| compound | space group | system | functional | result |
|---|---|---|---|---|
| ordered Cs0.2K0.8H | #12 | - | PBEsol | lowest zone-center optical phonon frequency (negative if imaginary) 46.06 1/cm; ε∞ (isotropic average) 2.976; zero-frequency electronic refractive index (directional average) 1.725 |
| BaSrAg4Ge2Si2 | Amm2 | +4.5% biaxial strain in the (001) plane | PBEsol | lowest zone-center optical phonon frequency (negative if imaginary) 36.60 1/cm |